DFT results

SCAN run on KAlS2 [C2] (remark: doubtful) finished: direction-averaged hole mass m_h (harmonic mean) = 2.522 mₑ
r²SCAN run on PbCdF4 [P4/mmm] finished: direction-averaged hole mass m_h (harmonic mean) = 2.291 mₑ
PBEsol run on β-RbCuC2 (remark: doubtful) finished: direction-averaged hole mass m_h (harmonic mean) = 0.991 mₑ
PBEsol run on Ga2STe2 [Imm2], -1.5% (100) biaxial strain (remark: doubtful: two programs disagree under PBEsol) finished: direction-averaged hole mass m_h (harmonic mean) = 0.235 mₑ
PBEsol run on InAl3SbAs3 [P3m1], -1% (0001) biaxial strain finished: direction-averaged hole mass m_h (harmonic mean) = 0.200 mₑ, E(ε) − E(0) = 2.216 meV atom⁻¹, half-trace of the in-plane stress tensor (compression negative) = -1.385 GPa
PBEsol run on HfSn2GeO8 [Cmm2] finished: direction-averaged hole mass m_h (harmonic mean) = 1.577 mₑ, G_Hill = 101.0 GPa, aggregate Young's modulus Y (VRH) = 260.8 GPa, Poisson's ratio (Voigt–Reuss–Hill average) = 0.291, polycrystalline longitudinal sound velocity = 6.813 km s⁻¹
TASK run on C10H6I6N2O2 [P-1] finished: direction-averaged hole mass m_h (harmonic mean) = 3.431 mₑ
r²SCAN+rVV10 run on Rb2MgCl2I2 [I4/mmm] finished: direction-averaged hole mass m_h (harmonic mean) = 1.062 mₑ
HSE06+D3(BJ) run on C4H5NO4Se [P-1] (remark: doubtful) finished: direction-averaged hole mass m_h (harmonic mean) = 6.650 mₑ
r²SCAN run on Mg2HgZn2Se5 [I-4m2] finished: direction-averaged hole mass m_h (harmonic mean) = 0.419 mₑ
r²SCAN run on Al5As4Sb [Imm2] finished: direction-averaged hole mass m_h (harmonic mean) = 0.340 mₑ
HSE06 run on cubic perovskite KNbO3 (remark: doubtful) finished: direction-averaged hole mass m_h (harmonic mean) = 1.383 mₑ